Calculated properties

VIr in Pm-3m | WC | magnetic moment per formula unit: 1.49 μB